We ran SCAN+rVV10 on americium(IV) oxide (No. 141) and found that its net magnetization is 1.67 μB per atom.
We ran r2SCAN with HSE06 band edges on a missing Mo atom (VMo) in tetragonal strontium magnesium molybdenum oxide (growth conditions giving the lowest defect formation energy) (remark: further charges may be stable) and found that its defect formation energy ΔH$_{D}$,q (q = -2, E$_{F}$ = E$_{V}$) is 11.34 eV, its defect formation energy ΔH$_{D}$,q (q = -3, E$_{F}$ = E$_{V}$) is 14.16 eV, its defect formation energy ΔH$_{D}$,q (q = -4, E$_{F}$ = E$_{V}$) is 16.74 eV, its defect formation energy ΔH$_{D}$,q (q = -5, E$_{F}$ = E$_{V}$) is 19.35 eV and its defect formation energy ΔH$_{D}$,q (q = -6, E$_{F}$ = E$_{V}$) is 21.88 eV.
When strontium palladium indium oxide (Sr$_{2}$PdInO$_{6}$) (No. 14) is calculated with DFT (r2SCAN), the average atomic basin volume of strontium from Bader analysis is 15.9 Å3, the average atomic basin volume of palladium from Bader analysis is 10.4 Å3, the average atomic basin volume of indium from Bader analysis is 11.0 Å3 and the average atomic basin volume of oxygen from Bader analysis is 13.0 Å3.
When Ba$_{4}$Ga$_{3}$Sn intermetallic (No. 25) is calculated with DFT (r2SCAN), the distance between nearest gallium atoms is 2.63 Å, the minimum gallium–tin bond distance d$_{min}$ is 2.83 Å, the minimum barium–gallium bond distance d$_{min}$ is 3.50 Å and the minimum barium–tin bond distance d$_{min}$ is 3.58 Å.
We ran hybrid DFT (HSE06) on lanthanum gadolinium oxide (La$_{13}$Gd$_{3}$O$_{24}$) (No. 5) and found that its computed minimum direct energy gap is 5.10 eV.
When Pu$_{2}$TcAu intermetallic (No. 123) is calculated with DFT (r2SCAN), the computed SOC-corrected band gap is 0.00 eV.
We ran r2SCAN+U on the (0 0 1) surface plane of sodium cobalt oxide (Na$_{3}$CoO$_{3}$) (No. 2) (terminated by Na over O) and found that its γ$_{surf}$ is 0.74 J m-2.
We ran r2SCAN+rVV10 with HSE06 band edges on rhombohedral Ba$_{2}$BiSbO$_{6}$ (10$\bar{1}$4) with a tetragonal Pr$_{2}$O$_{2}$Te (103) overlayer (remark: 4f levels left out) and found that its valence band offset ΔE$_{v}$ (positive if lower in the substrate) is 1.91 eV and its conduction band offset ΔE$_{c}$ (positive if lower in the substrate) is 1.45 eV.
When Fddd TiSi2(010) on Fm-3m LiCl(100) is calculated with r2SCAN+rVV10, the minimum atom–atom distance between film and substrate is 2.67 Å and the dipole-induced potential shift at the interface is 1.20 eV.
We ran DFT (r2SCAN) on titanium gold hydride (Ti$_{3}$AuH$_{3}$) (No. 223) and found that its η of the EFG at H is 0.00, its absolute value of the nuclear quadrupole coupling constant of hydrogen is 0.023 MHz and its highest pure quadrupole resonance frequency of hydrogen is 0.017 MHz.
When a-HfSiO$_{4}$ covered by crystalline HfZrC$_{2}$, with 7 interfacial O atoms per nm² is calculated with r2SCAN with HSE06 band edges (remark: a learned potential made the glass; doubtful), the Φ$_{Bp}$ is 4.66 eV.
When titanium gold carbide (Ti$_{2}$AuC) (No. 166) is calculated with PBEsol+DMFT, the maximum dynamically screened moment of a d shell in the paramagnetic state is 0.098 μ_B, the highest instantaneous on-site magnetic moment of the d electrons is 1.548 μ_B and the quasiparticle mass renormalization is 1.100.
When Fm-3m ThGe(100) on Fm-3m Cu(111) is calculated with r2SCAN+rVV10, the work of separation per unit area is 2.47 J m-2, the minimum atom–atom distance between film and substrate is 2.46 Å and the contact potential difference Φ(film) − Φ(substrate) is -1.10 eV.
When yttrium cobalt silicide (YCo$_{4}$Si$_{6}$) (No. 121) is calculated with DFT (r2SCAN), the average partial charge on yttrium by Bader partitioning is 1.71 e, the average partial charge on cobalt by Bader partitioning is -0.81 e and the average partial charge on silicon by Bader partitioning is 0.25 e.
We ran DFT (r2SCAN) on BaRh(SO$_{4}$)$_{2}$ (No. 2) and found that its m$_{e}$* is 6.70 m0.
We ran HSE06 with spin–orbit coupling on p-type conduction in tricopper nitride (No. 221) and found that its S at carrier concentration 1e+18 cm⁻³ and T = 900 K is -2 μV/K, its S at carrier concentration 1e+19 cm⁻³ and T = 900 K is 471 μV/K, its S at carrier concentration 1e+20 cm⁻³ and T = 900 K is 308 μV/K and its S at carrier concentration 1e+21 cm⁻³ and T = 900 K is 144 μV/K.
We ran DFT (r2SCAN) on CrPt$_{2}$Au intermetallic (No. 123) and found that its Cr 3d electron count per atom (filled states) is 4.9, its occupied Cr 3d band center relative to the Fermi level is -1.84 eV, its Pt 5d electron count per atom (filled states) is 9.0, its occupied Pt 5d band center relative to the Fermi level is -3.19 eV, its Au 5d electron count per atom (filled states) is 9.6 and its occupied Au 5d band center relative to the Fermi level is -4.75 eV.
When Zn$_{7}$Sn$_{3}$ intermetallic (No. 12) is calculated with DFT (r2SCAN) (remark: doubtful: it relaxed to a cell whose proportions differ from the given one's by over 8%), the lowest Γ-point phonon frequency excluding acoustic modes (imaginary reported as negative) is -42.36 cm-1.
When Li5GaS4 (P21/m) is calculated with DFT (r2SCAN), the root-mean-square displacement of Li along one axis at 298 K is 0.163 Å, the root-mean-square displacement of Ga along one axis at 298 K is 0.105 Å and the root-mean-square displacement of S along one axis at 298 K is 0.112 Å.
We ran r2SCAN+D3(BJ) on SbSe2 (Pa-3) and found that its electronic density of states near the Fermi level (within about 0.4 eV) is 0.807 states/eV per atom and its total energy with respect to the C2/m structure is 231.5 meV per atom.
When Al on Zn's site in ZnAl2S4 (Fd-3m) (in the growth that favours it most) is calculated with r2SCAN with HSE06 band edges, the defect formation energy ΔH$_{D}$,q (q = +1, E$_{F}$ = E$_{V}$) is -2.49 eV, the defect formation energy ΔH$_{D}$,q (q = 0, E$_{F}$ = E$_{V}$) is 0.88 eV and the defect formation energy ΔH$_{D}$,q (q = -1, E$_{F}$ = E$_{V}$) is 4.53 eV.
We ran DFT (r2SCAN) on CaYAuS3 (Cmcm) and found that its average partial charge on calcium by Bader partitioning is 1.56 e, its average partial charge on yttrium by Bader partitioning is 2.01 e, its average partial charge on gold by Bader partitioning is -0.15 e and its average partial charge on sulfur by Bader partitioning is -1.14 e.
When Y$_{2}$Cu$_{5}$Zn$_{5}$ intermetallic (No. 47) is calculated with DFT (r2SCAN), the C11 is 191 GPa, the C12 is 72.1 GPa, the C13 is 79.2 GPa, the C22 is 169 GPa, the C23 is 70.7 GPa and the C33 is 166 GPa.
When silver zinc indium sulfide (AgZn$_{2}$InS$_{4}$) (No. 121) is calculated with HSE06 with spin-orbit coupling where it matters, averaged at 300 K, over all directions, the average effective mass of holes with the HSE06 hybrid functional is 0.78 m0.
When lanthanum manganese silicide (LaMnSi$_{2}$) (No. 11) is calculated with DFT (r2SCAN), the principal component of the electric field gradient at the lanthanum site is 4.01 ×10²¹ V/m², the η of the EFG at La is 0.92, the absolute value of the nuclear quadrupole coupling constant of lanthanum is 20.0 MHz, the highest pure quadrupole resonance frequency of lanthanum is 3.88 MHz, the principal component of the electric field gradient at the manganese site is -4.01 ×10²¹ V/m² and the η of the EFG at Mn is 0.37.
We ran hybrid DFT (HSE06) on thallium manganese fluoride (Tl$_{2}$MnF$_{5}$) (No. 123) and found that its maximum absolute local magnetic moment on Mn (atomic-sphere integration) is 3.29 μ_B.
When YZnAl intermetallic (No. 194) is calculated with MS2 (remark: doubtful: the average over energy may be far from the value at the Fermi level itself, and can even change the other way), the electronic density of states near the Fermi level (within about 0.2 eV) is 0.560 states/eV per atom.
When a Ba substitutional on Rb (BaRb) in rubidium platinocyanide (No. 74) (Wyckoff 4e, x = 0, y = 0.25, z = 0.72, equilibrated with the competing phases the compound would decompose into) is calculated with r2SCAN with HSE06 band edges (remark: further charges may be stable), the defect formation energy ΔH$_{D}$,q (q = +1, E$_{F}$ = E$_{V}$) is -2.16 eV.
When francium iron chloride (Fr$_{3}$Fe$_{2}$Cl$_{8}$) (No. 12) is calculated with r2SCAN+U+rVV10, the C46 is 0.8 GPa.
We ran r2SCAN+rVV10 on calcium tin bromide (Ca$_{3}$SnBr$_{8}$) (No. 166) and found that its hole eff. mass (ab plane) is 1.3 m0 and its hole effective mass along the c axis is 3.0 m0.
We ran DFT (r2SCAN) on tantalum niobium silicide (Ta$_{4}$NbSi$_{3}$) (No. 140) and found that its calculated density is 11.85 g/cm^3, its energy above the convex hull of competing phases is 59 meV per atom, its E$_{coh}$ per atom is 7.16 eV per atom and its Fermi-level density of states is 0.44 per eV per atom.
When PtAg$_{2}$ intermetallic (No. 164) is calculated with DFT (r2SCAN), the R at λ = 450 nm is 58 %, the R at λ = 550 nm is 58 %, the R at λ = 633 nm is 65 % and the R at λ = 650 nm is 67 %.